Calculated properties

Crystal, Symmetry, Method, Result
Al1 In3 N4, Cm, MACE-MPA-0 (machine-learned potential), volume of the unit cell 233.6 Å³; number of formula units Z 2; volume per atom 14.60 Å³
Al2Te3, R-3c, r²SCAN, "unit cell volume (hexagonal axes, Z = 6) 810.4 Å³; volume per atom 27.01 Å³"